{"compound": "cubic Na₃CaYSe₄", "space_group": "P4̄3m", "method": "PET-OMat-S (machine-learned potential)", "unit cell volume [Å³]": 282.7, "number of formula units Z": 1}
{"compound": "rhombohedral ZnSc₉N₁₀", "space_group": "R3m", "method": "DFT (r2SCAN)", "volume of the conventional unit cell (hexagonal axes, 60 atoms) [Å³]": 688.2}
{"compound": "GaC", "space_group": "P-3m1", "method": "r2SCAN+rVV10", "unit cell volume (4 atoms) [Å³]": 49.28, "volume per atom [Å³]": 12.32}
{"compound": "tetragonal Ir₆SiGe", "space_group": "I4̄2m", "method": "DFT (LDA)", "conventional cell volume [Å³]": 220.4, "number of formula units Z": 2}
{"compound": "Sc3N2", "space_group": "C2/m", "method": "DFT (r2SCAN)", "unit cell volume [Å³]": 279.8, "number of formula units Z": 4}
{"compound": "tetragonal AuAg₉InSn", "space_group": "P4mm", "method": "DFT-PBEsol", "cell volume (Z = 1) [Å³]": 210.3, "volume per atom [Å³]": 17.52}
{"compound": "orthorhombic AgCu₅Sn₂", "space_group": "Amm2", "method": "DFT (r2SCAN)", "volume of the unit cell (Z = 2) [Å³]": 238.8}
{"compound": "tetragonal W₅Ge₃", "space_group": "I4/mcm", "method": "CHGNet 0.3.0 (machine-learned potential)", "unit-cell volume (32 atoms) [Å³]": 496.8}
{"compound": "hexagonal LiC₆", "space_group": "P6/mmm", "method": "DFT (r2SCAN)", "unit cell volume [Å³]": 59.15, "number of formula units Z": 1, "volume per atom [Å³]": 8.450}
{"compound": "tetragonal Al₂PAs", "space_group": "P4̄m2", "method": "DFT-PBEsol", "unit cell volume [Å³]": 86.61, "number of atoms in the cell": 4, "volume per atom [Å³]": 21.65}
{"compound": "cubic Ag₃SbO₄", "space_group": "P4̄3n", "method": "LAK", "conventional cell volume (16 atoms) [Å³]": 261.9}
{"compound": "BaSm2CoO5", "space_group": "Immm", "method": "r2SCAN+U", "conventional cell volume [Å³]": 261.5, "number of formula units Z": 2, "volume per atom [Å³]": 14.53}
{"compound": "WSi2", "space_group": "Fm-3m", "method": "MACE-MPA-0 (machine-learned potential)", "unit-cell volume (12 atoms) [Å³]": 195.4}
{"compound": "ζ-Ti₄N₃", "method": "DFT (r2SCAN)", "unit cell volume (hexagonal axes, 21 atoms) [Å³]": 224.1}
{"compound": "monoclinic ZrSnSe₄", "space_group": "P2/m", "method": "PBE+D3(BJ)", "volume of the conventional unit cell (6 atoms) [Å³]": 151.1, "volume per atom [Å³]": 25.18}
{"compound": "monoclinic PbFe₃(CO₃)₄", "space_group": "C2", "method": "r2SCAN+U", "unit cell volume (40 atoms) [Å³]": 442.8, "volume per atom [Å³]": 11.07}
{"compound": "CsICl2", "space_group": "P63/mmc", "method": "DFT (r2SCAN)", "unit cell volume (8 atoms) [Å³]": 427.7, "volume per atom [Å³]": 53.47}
{"compound": "Zn4SnGeSi2N8", "space_group": "P1", "method": "WC", "cell volume [Å³]": 182.5, "number of atoms in the cell": 16}
{"compound": "tetragonal MgIn₂SnN₄", "space_group": "I4̄2m", "method": "DFT (r2SCAN)", "volume of the unit cell [Å³]": 236.3, "number of atoms in the cell": 16}
{"compound": "orthorhombic magnesium dititanate (MgTi₂O₅)", "space_group": "Pmmn", "method": "BEEF-vdW", "cell volume V (16 atoms) [Å³]": 202.0}
{"compound": "AlIn", "space_group": "P-6m2", "method": "DFT-PBEsol", "volume of the conventional unit cell (2 atoms) [Å³]": 42.67}
{"compound": "cubic Mn₃Ga", "space_group": "Fm3̄m", "method": "DFT (r2SCAN)", "remark": "not the ground state", "conventional cell volume (Z = 4) [Å³]": 233.8}
{"compound": "trigonal Zr₁₅O₂", "space_group": "P3̄1m", "method": "DFT (r2SCAN)", "volume of the conventional unit cell [Å³]": 355.3, "number of formula units Z": 1}
{"compound": "tetragonal Ba₆MnHg₂Ge", "space_group": "P4/nmm", "method": "DFT (r2SCAN)", "conventional cell volume [Å³]": 867.2, "number of formula units Z": 2, "volume per atom [Å³]": 43.36}